First-principles data

Formula; Space group; Method; Remark; Maximum local magnetic moment [μB]; net magnetization [T]; Lowest energy among non-FM spin configurations, referenced to FM [meV per magnetic atom]
BaMnCrO6; Pmc21, #26; r2SCAN+U; -; 2.59; 0.00; -14
BaV10O15; Cmce, #64; r2SCAN+U; the magnetic order is undecided; 1.75; 0.00; -58